Calculated properties

formula & symmetry & theory & work of adhesion Wad on Zn(0001) (r2SCAN) [J/m^2] & wetting ratio Wad/2γ with Zn(0001) (r²SCAN) \\
\hline
MoNiP & P-62m & DFT (r2SCAN) & 1.85 & 2.372 \\